Calculated properties

Q: What does r2SCAN give for Ni4Ga3Si (space group R3)?
A: The bulk modulus B<sub>0</sub> is 174 GPa.